DFT results

formula & space group & functional & remark & result \\
\hline
Ag4SiCSe6 & Pm & LDA & doubtful: it relaxed to a cell whose proportions differ from the given one's by over 8% & volume of the conventional unit cell 261.1 Å³; number of formula units Z 1; volume per atom 21.76 Å³ \\
Nb2Rh2B3 & Cmcm & r²SCAN & - & volume of the conventional unit cell 317.5 Å³; number of formula units Z 4 \\
rock-salt ZrN & - & WC & - & volume of the conventional unit cell 95.45 Å³; number of formula units Z 4 \\
Ba2AuZn5 & Cmcm & r²SCAN & - & volume of the conventional unit cell (32 atoms) 754.9 Å³ \\